Within HSE06, Ag2Zn2Mo3O12 in P1 is found to have a volume of the conventional unit cell (38 atoms) of 557.5 Å³ and a volume per atom of 14.67 Å³. Within PET-OMat-S (machine-learned potential), HgPb2SnS4 in C2/m is found to have a volume of the conventional unit cell (16 atoms) of 406.2 Å³.